{"formula": "HfScSiOxNy glass (Hf:Sc:Si = 56:33:11, O:N = 50:50)", "xc": "r²SCAN+rVV10", "remark": "a learned potential made the glass", "vibrational entropy (300 K) [k_B per atom]": 2.27, "zero-point energy per atom [meV/atom]": 72.7}
{"formula": "amorphous Si73Al17Ge10 oxide", "xc": "r²SCAN+rVV10", "remark": "a learned potential made the glass; the cells have voids", "vibrational entropy (300 K) [k_B per atom]": 1.77, "zero-point energy per atom [meV/atom]": 100}